CdS (R3m), neutral S vacancy (site 2 of 4), 32-atom cell, Cd-rich
functional: HSE06
energy of formation: 1.50 eV

AlNbO4 (P2/c), neutral Al vacancy, 48-atom cell, from the pure elements
functional: HSE06
remark: doubtful: it includes the strain energy of another functional's geometry
energy of formation: 14.16 eV

Zn3CdS2Te2 (P3m1, No. 156), neutral Cd vacancy defect (Vac_Cd), 32-atom supercell, referenced to the pure elements
functional: PET-OMat-S (machine-learned potential)
energy of formation: 2.75 eV

scheelite gadolinium orthovanadate, neutral O vacancy defect (Va_O), under oxygen-rich conditions
functional: r2SCAN+U
energy of formation: 4.60 eV